CaCuF4 (space group Cmc2_1) by r2SCAN+U -> energy above hull 90 meV/atom, density 3.87 g/cm³
Zr2TiPd4Sb4 (space group I-42m) by DFT (r2SCAN) -> energy above hull 6 meV/atom, cohesive energy 4.64 eV/atom, density 7.73 g/cm³, formation energy with spin-orbit coupling -0.764 eV/atom
C5H3NI2 (space group Fmm2) by r2SCAN+rVV10 -> energy above hull 356 meV/atom, cohesive energy 4.70 eV/atom, density 3.16 g/cm³, formation energy with spin-orbit coupling 0.149 eV/atom
Pb2OsF8 (space group P-1) by r2SCAN+rVV10 -> energy above hull 36 meV/atom, cohesive energy 4.29 eV/atom, density 8.14 g/cm³, formation energy with spin-orbit coupling -2.238 eV/atom
BaCa5Sr (space group C2/c) by DFT (r2SCAN) -> energy above hull 70 meV/atom, cohesive energy 1.97 eV/atom, density 2.07 g/cm³
BrCl3Ru (space group C2/m) by r2SCAN+rVV10 -> energy above hull 1 meV/atom, cohesive energy 3.11 eV/atom, density 3.95 g/cm³
Ba2I6V (space group P2_1/c) by r2SCAN+U+rVV10 -> energy above hull 7 meV/atom, density 5.10 g/cm³, formation energy with spin-orbit coupling -1.630 eV/atom
AuPS2 (space group Cm) by r2SCAN+rVV10 -> energy above hull 18 meV/atom, cohesive energy 3.53 eV/atom, density 5.60 g/cm³, formation energy with spin-orbit coupling -0.153 eV/atom
AcMg3Sb3 (space group R-3) by r2SCAN+rVV10 -> energy above hull 0.0 meV/atom, cohesive energy 3.31 eV/atom, density 4.90 g/cm³, formation energy with spin-orbit coupling -0.784 eV/atom
NH4MnPO4·H2O (space group Pnma) by r2SCAN+U+rVV10 -> energy above hull 0.0 meV/atom, density 2.55 g/cm³; vs experimental value: NH4MnPO4(H2O) (orthorhombic, Pmn21): density 2.49 g/cm³
La3Na4ScTe8 (space group R-3m) by r2SCAN+rVV10 -> energy above hull 21 meV/atom, cohesive energy 4.16 eV/atom, density 4.98 g/cm³, formation energy with spin-orbit coupling -1.559 eV/atom
Cs2RbVBr6 (space group Fm-3m) by r2SCAN+U+rVV10 -> energy above hull 39 meV/atom, density 3.95 g/cm³
Br2EuHg (space group R-3m) by r2SCAN+rVV10 -> energy above hull 154 meV/atom, cohesive energy 3.12 eV/atom, density 5.71 g/cm³, formation energy with spin-orbit coupling -1.564 eV/atom
C17H11LaO11 (space group P-1) by r2SCAN+rVV10 -> energy above hull 184 meV/atom, cohesive energy 5.55 eV/atom, density 2.23 g/cm³
O10P2PuRa2 (space group C2/m) by DFT (r2SCAN) -> energy above hull 0.0 meV/atom, cohesive energy 5.70 eV/atom, density 6.18 g/cm³, formation energy with spin-orbit coupling -2.962 eV/atom
Cu2GeMgTe4 (space group I-42m) by r2SCAN+rVV10 -> energy above hull 31 meV/atom, cohesive energy 3.33 eV/atom, density 5.44 g/cm³, formation energy with spin-orbit coupling -0.303 eV/atom
Y2CuGe4O12 (space group P-1) by DFT (r2SCAN) -> energy above hull 25 meV/atom, cohesive energy 5.53 eV/atom, density 4.79 g/cm³
BaCoNpO6 (space group P312) by r2SCAN+U -> energy above hull 150 meV/atom, density 6.42 g/cm³
BaCeCrO6Sr (space group P1) by r2SCAN+U -> energy above hull 77 meV/atom, density 6.07 g/cm³
βII-Li2O4SiZn by DFT (r2SCAN) -> energy above hull 0.0 meV/atom, cohesive energy 5.08 eV/atom, density 3.54 g/cm³
AcGeMoO6 (space group P312) by r2SCAN+U -> energy above hull 35 meV/atom, density 6.63 g/cm³, formation energy with spin-orbit coupling -2.546 eV/atom
AgI4MnNa (space group I-4) by r2SCAN+U+rVV10 -> energy above hull 67 meV/atom, density 4.29 g/cm³, formation energy with spin-orbit coupling -0.778 eV/atom
Ti6CCl12 (space group P1) by r2SCAN+U -> energy above hull 96 meV/atom, density 2.99 g/cm³
C6H8AgBF4N4 (space group P-1) by r2SCAN+rVV10 -> energy above hull 230 meV/atom, cohesive energy 4.71 eV/atom, density 2.26 g/cm³
MgTi2O4 (space group P1) by r2SCAN+U -> energy above hull 23 meV/atom, density 3.91 g/cm³; vs experimental value: MgTi2O4 (spinel, Fd-3m): density 4.05 g/cm³ (pycnometry)
C12H14B2F8N2 (space group P2_1/c) by r2SCAN+rVV10 -> energy above hull 156 meV/atom, cohesive energy 4.97 eV/atom, density 1.79 g/cm³
Mg3O4Zn (space group Pm-3m) by DFT (r2SCAN) -> energy above hull 22 meV/atom, cohesive energy 4.86 eV/atom, density 4.46 g/cm³
Ag2F6GaK (space group P2_1/c) by DFT (r2SCAN) -> energy above hull 17 meV/atom, cohesive energy 3.74 eV/atom, density 4.96 g/cm³
MnInTeO6 (space group Pc) by r2SCAN+U -> energy above hull 36 meV/atom, density 6.26 g/cm³, formation energy with spin-orbit coupling -1.628 eV/atom
Cl5ORb2W (space group I4mm) by r2SCAN+U+rVV10 -> energy above hull 0.0 meV/atom, density 3.86 g/cm³
F5O7V6 (space group P1) by r2SCAN+U -> energy above hull 27 meV/atom, density 4.39 g/cm³
O6SrTeV (space group P312) by DFT (r2SCAN) -> energy above hull 22 meV/atom, cohesive energy 5.09 eV/atom, density 4.87 g/cm³, formation energy with spin-orbit coupling -2.219 eV/atom